DFT results

Calculations on rhombohedral Sb<sub>3</sub>AsTe<sub>6</sub> in R3m, No. 160 with r²SCANh yield a cell volume (hexagonal axes, 30 atoms) of 979.2 Å³. With DFT (r2SCAN), we obtain for tetragonal Ru<sub>8</sub>Ta in I4/mmm, No. 139 a unit cell volume of 253.6 Å³ and a number of formula units Z of 2. With DFT (r2SCAN), we obtain for Ca2VPt7P3 in I-4m2 a cell volume (26 atoms) of 435.5 Å³. With HISS+SOC, we obtain for rhombohedral Hf<sub>3</sub>Si<sub>3</sub>N<sub>8</sub> in R-3m, No. 166 a volume of the conventional unit cell (hexagonal axes, Z = 3) of 442.7 Å³. With TM, we obtain for orthorhombic GaCsH<sub>2</sub> in Cmcm, No. 63 a unit-cell volume of 344.9 Å³ and a number of atoms in the cell of 16. With PET-OMAD-S (machine-learned potential), we obtain for orthorhombic V<sub>2</sub>HfC<sub>2</sub> in Imm2, No. 44 a volume of the conventional unit cell (10 atoms) of 115.4 Å³. With r²SCAN+D4, we obtain for orthorhombic InCa<sub>2</sub>PN<sub>4</sub> in Pmn2<sub>1</sub>, No. 31 a volume of the conventional unit cell of 226.8 Å³, a number of atoms in the cell of 16 and a volume per atom of 14.18 Å³. With r²SCAN+rVV10, we obtain for trigonal IrLaI in P-3m1, No. 164 a cell volume V of 190.6 Å³, a number of atoms in the cell of 6 and a volume per atom of 31.77 Å³. With PBE+D3(BJ), we obtain for trigonal ZrVS<sub>2</sub>Se<sub>2</sub> in P-3m1, No. 164 a unit cell volume of 120.0 Å³ and a number of atoms in the cell of 6. With DFT (r2SCAN), we obtain for NbN2 in P-3m1 a volume of the unit cell of 64.38 Å³ and a number of formula units Z of 2. Calculations on ErNiGa<sub>4</sub> in Cmcm with DFT (r2SCAN) yield a unit cell volume of 396.2 Å³ and a number of atoms in the cell of 24. Calculations on monoclinic lithium magnesium borate (LiMgBO<sub>3</sub>) in C2/c, No. 15 with MACE-MPA-0 (machine-learned potential) yield a volume of the conventional unit cell (Z = 4) of 227.5 Å³. With PET-OMat-S (machine-learned potential), we obtain for KMg2Cd2P3 in R-3m a unit cell volume (hexagonal axes, Z = 3) of 582.4 Å³ and a volume per atom of 24.27 Å³. Calculations on orthorhombic PbPt<sub>3</sub>Ti<sub>3</sub>Si<sub>2</sub> in Imm2, No. 44 with DFT (r2SCAN) yield a unit cell volume (18 atoms) of 325.5 Å³ and a volume per atom of 18.08 Å³. Calculations on hexagonal PtCaP in P-6m2, No. 187 with DFT-PBEsol yield a unit cell volume of 58.37 Å³, a number of atoms in the cell of 3 and a volume per atom of 19.46 Å³. With DFT (r2SCAN), we obtain for rhombohedral indium fluoride (InF<sub>3</sub>) in R-3c, No. 167 a volume of the unit cell (hexagonal axes) of 355.4 Å³ and a number of formula units Z of 6. With r²SCAN+rVV10, we obtain for tetragonal WBaC<sub>2</sub> in P4/nmm, No. 129 a cell volume V (Z = 2) of 140.6 Å³. Calculations on orthorhombic ThCaGe<sub>3</sub> in Immm, No. 71 with DFT-PBEsol yield a cell volume of 462.0 Å³ and a number of formula units Z of 4. Calculations on AgFeI4 in I-42m with r²SCAN+rVV10 yield a unit cell volume (12 atoms) of 443.5 Å³. With DFT-PBE, we obtain for fluorite-type copper dialuminide a unit cell volume of 193.8 Å³, a number of formula units Z of 4 and a volume per atom of 16.15 Å³. With DFT (r2SCAN), we obtain for Nd2MoO4(SeO3)2 in P-1 a volume of the unit cell (Z = 2) of 438.9 Å³. Calculations on orthorhombic NiScB<sub>4</sub> in Cmmm, No. 65 with DFT (r2SCAN) yield a unit cell volume (24 atoms) of 209.3 Å³. Calculations on monoclinic Rh<sub>4</sub>Si<sub>3</sub>P in Pm, No. 6 with DFT (r2SCAN) yield a unit-cell volume of 110.6 Å³ and a number of formula units Z of 1. Calculations on tetragonal Sn<sub>3</sub>AgK<sub>3</sub>Se<sub>8</sub> in P4/nbm, No. 125 with r²SCAN+rVV10 yield a unit-cell volume (Z = 2) of 875.7 Å³.